DFT results

* Pd4Pt7In in P-1: r2SCAN meta-GGA distance to the convex hull 60 meV/atom, cohesion energy 5.01 eV atom⁻¹, total density of states (TDOS) at EF 1.29 per eV per atom, bare Sommerfeld coefficient 36.5 mJ/(mol K²), calculated density 17 g/cm^3, ΔEf with SOC -0.124 eV atom⁻¹
* BaS8 in C2, monoclinic, element: Ba: r²SCAN, harmonic upper-to-lower edge frequency ratio of the lowest phonon band gap (r2SCAN, 1 if no gap) 1.13, ZPVE (r²SCAN) 39.0 meV/atom, vibrational entropy S_vib at 298 K (r2SCAN) 310.5 J/(mol K), r2SCAN Ba-projected mean phonon frequency ⟨ω⟩ 76 cm^-1, ⟨F⟩_Ba (r²SCAN) 62 N/m